First-principles data

Crystal & Space group & Functional & Hyperbolic bandwidth [eV] & Average interband contribution to Im(ε) in the 800–2500 nm range \\
\hline
Ca2ZnAl6 & C2/m & r²SCAN & 0.00 & 51 \\
Ba2MgAg4Zn3 & P-4m2 & r²SCAN & 0.00 & 38 \\
MgPd2Sb & P4/mmm & r²SCAN & 0.00 & 20 \\
MgHf2Zn6 & P6/mmm & r²SCAN & 0.00 & 37 \\
Y3MgRh8 & R3m & r²SCAN & 0.00 & 60 \\
UPd2Si2 & I4/mmm & r²SCAN & 0.00 & 36 \\
SrCa2RhIn & P4/mmm & r²SCAN & 0.00 & 18 \\
La3Ni2 & R-3c & r²SCAN & 0.00 & 44 \\
Sc3MgZn8 & P3m1 & r²SCAN & 0.00 & 51 \\
Ca2IrPtZn & Imm2 & r²SCAN & 0.00 & 20 \\
Ca2Zn5Si3 & P-4m2 & r²SCAN & 0.00 & 25 \\
Sr2IrIn8 & P4/mmm & r²SCAN & 0.00 & 56 \\